DFT results

Within r2SCAN meta-GGA, BaSc4Au3Sb [P4/nmm] is found to have a magnetic moment of 0.00 μB/formula unit.

Within r2SCAN+rVV10, orthorhombic Hf(CN2)2 (hafnium carbodiimide) [Pbcn] is found to have a magnetic moment of 0.00 μB per formula unit.

Within r2SCAN meta-GGA, monoclinic Na2Zn3F8 [C2/m] is found to have a net moment per formula unit of 0.00 μB.

Na3Ag2AuS3 [Cmcm] was studied in r2SCANh, where its magnetic moment per formula unit equals 0.00 μB.